Computed values

With r2SCAN meta-GGA, we obtain for 99Ru Mössbauer spectroscopy of monoclinic Ru$_3$NiCr (P2$_1$/m) a site-averaged isomer shift δ$_{IS}$ (rel. to Ru metal) of 0.05 mm/s.
Calculations on 99Ru Mössbauer spectroscopy of tetragonal Ru$_3$MoTi$_4$ (P4/mmm) with r2SCAN meta-GGA yield a site-averaged isomer shift δ$_{IS}$ (rel. to Ru metal) of 0.03 mm/s.
Calculations on 99Ru Mössbauer spectroscopy of orthorhombic Ru$_2$AlBa$_5$O$_{11}$ (Pnma) with r2SCAN meta-GGA yield a site-averaged isomer shift δ$_{IS}$ (rel. to Ru metal) of -0.11 mm/s.
Calculations on 99Ru Mössbauer spectroscopy of tetragonal AlRu$_5$Sc$_2$B$_2$ (P4/mbm) with r2SCAN meta-GGA yield a site-averaged isomer shift δ$_{IS}$ (rel. to Ru metal) of -0.21 mm/s.